First-principles data

Task: estimate the r2SCAN result for Gd₂GeO₅ (Pnma) (300 K).
Answer: phonon frequency below which 50% of the heat is carried for a grain size of 100 nm 66 1/cm and phonon frequency below which 90% of the heat is carried for a grain size of 100 nm 216 1/cm

Task: estimate the r2SCAN+rVV10 shifted to the HSE06 gap result for GaBrF (P-1).
Answer: static index of refraction (electronic only) 1.93, high-frequency dielectric constant 3.73, RI at 589 nm 1.99, long-wavelength birefringence 0.369, optical birefringence at 589 nm 0.432 and Abbe coefficient 21

Task: estimate the r2SCAN+rVV10 result for BaLaNiTe₃ (Cmcm).
Answer: m*_DOS (electrons) 1.8 m_0, Nc at 300 K 6.1e+19 cm⁻³, separation between the lowest conduction band and the next one of the same spin 0.01 eV, hole effective mass mp* 0.80 m_0, hole density-of-states effective mass 0.96 m_0 and effective density of states in the valence band at 300 K 2.4e+19 cm⁻³

Q: What does r2SCAN give for YPd₂Al (R-3m)?
A: The mean net atomic charge of Y from Bader analysis is 1.75 e, the mean net atomic charge of Pd from Bader analysis is -1.61 e and the mean net atomic charge of Al from Bader analysis is 1.46 e.

Task: estimate the r2SCAN result for In₂WO₆ (P2/c).
Answer: O 2p orbital occupancy per atom 4.9 and oxygen 2p band centre (filled states only, valence band top at zero) -2.50 eV

Task: estimate the r2SCAN+rVV10 result for HgVO₃ (P-1).
Answer: formation energy relative to the convex hull 0.0 meV per atom, cohesive energy Ec 4.76 eV per atom, density ρ 7.09 g/cm^3 and formation energy E_f calculated with spin–orbit coupling (SOC) -1.910 eV per atom

Task: estimate the r2SCAN+rVV10 on a learned potential's paths result for vacancy-mediated Sr self-diffusion in Sr₃As₄ (Fdd2) (path: the easiest that leads in all three directions).
Answer: 3D migration barrier 1.24 eV

Q: What does r2SCAN give for FeCo₃ (C2/m)?
A: The slope of ln(magnetic moment) vs. ln(volume) is 0.41 and the K is 201 GPa.

Q: What does HSE06 with spin–orbit coupling give for electrons in Hf2ON2 (I4/mmm)?
A: The maximum power factor divided by relaxation time at 300 K is 10 ×10¹⁰ W/(m K² s), the maximum power factor divided by relaxation time at 600 K is 21 ×10¹⁰ W/(m K² s) and the maximum power factor divided by relaxation time at 900 K is 30 ×10¹⁰ W/(m K² s).

Q: What does r2SCAN+rVV10 give for K2CrHf2Se6 (C2/m)?
A: The magnitude of the Cr spin magnetic moment with spin-orbit coupling is 3.46 μB.

Task: estimate the HSE06 with spin–orbit coupling result for electrons in Ca2GaNbO6 (C2/m).
Answer: maximum power factor divided by relaxation time at 300 K 9.8 ×10¹⁰ W/(m K² s), maximum power factor divided by relaxation time at 600 K 26 ×10¹⁰ W/(m K² s) and maximum power factor divided by relaxation time at 900 K 34 ×10¹⁰ W/(m K² s)

Task: estimate the LDA result for a neutral Sb vacancy (site 2 of 2) in ScBiSb2Te6 (Cm) (30-atom cell, from the pure elements).
Answer: E_f 1.8 eV